{"formula": "Co3Mg4O32P8SnSr4", "sg": "No. 1", "xc": "r2SCANh", "remark": "the magnetic order is undecided", "magnetic moment [μB per formula unit]": 3.00}